Calculations on kesterite-type CZGeSe with HSE06+SOC yield an intrinsic Seebeck coefficient at 600 K with DOS scattering of -823 μV K⁻¹ and an intrinsic Seebeck coefficient at 900 K with DOS scattering of -542 μV K⁻¹.

With r2SCAN meta-GGA, we obtain for Sc₅Ni₄Ge₆ [Immm, no. 71] a DOS at the Fermi level of 0.29 per eV per atom.